Calculated properties

r2SCAN, for its lowest face gives LiTaO2 [R-3m] a specific surface energy of 1.22 J m⁻² and a surface ionisation potential (IP) of the facet of 1.93 eV. r2SCAN, for its lowest face gives Fe3CoB4 [Pm] a specific surface energy of 2.13 J m⁻² and a work function Φ of 5.10 eV.